intermetallic NaMg4Pd5 in #123 by r2SCAN meta-GGA -> unit cell volume 161.8 Å³, number of atoms in the cell 10